At the GFN1-xTB (tight binding) level, NbS2 in Pa-3 shows a unit cell volume (12 atoms) of 205.6 Å³ and a volume per atom of 17.13 Å³.

According to r²SCAN+rVV10, cubic vacancy-ordered double perovskite Rb$_{2}$SnI$_{6}$ has a cell volume of 1524 Å³, a number of formula units Z of 4 and a volume per atom of 42.32 Å³.

According to r²SCAN+rVV10, PbGeTe2 in Cm has a volume of the conventional unit cell (8 atoms) of 245.2 Å³.

At the DFT (r2SCAN) level, BaMg2Sn2 in I4/mmm shows a cell volume V (Z = 2) of 295.5 Å³.

At the hybrid DFT (HSE06) level, MgSi10C10 in P3m1 shows a cell volume V of 220.7 Å³, a number of atoms in the cell of 21 and a volume per atom of 10.51 Å³.

According to r²SCAN+rVV10, rock-salt LaN has a volume of the conventional unit cell (8 atoms) of 148.0 Å³.

According to hybrid DFT (HSE06), Li2BaGeO4 in I-42m has a unit cell volume of 207.5 Å³ and a number of formula units Z of 2.

According to SevenNet-l3i5+D3(BJ) (machine-learned potential), CsLiTeBr$_{6}$ in P312, No. 149 has a volume of the conventional unit cell of 344.4 Å³ and a number of atoms in the cell of 9.

At the MACE-MPA-0+D3(BJ) (machine-learned potential) level, RbLiTeBr$_{4}$Cl$_{2}$ in C2, No. 5 shows a cell volume V of 604.1 Å³, a number of formula units Z of 2 and a volume per atom of 33.56 Å³.

According to DFT (r2SCAN), Y3MgPd2CuAl2 in Amm2 has a cell volume (18 atoms) of 363.2 Å³.

According to DFT (r2SCAN), D023-ZrGa3 in I4/mmm has a cell volume V (Z = 4) of 272.6 Å³.

According to DFT (r2SCAN), YPd$_{5}$Se in P4/mmm, No. 123 has a unit cell volume (Z = 1) of 121.4 Å³.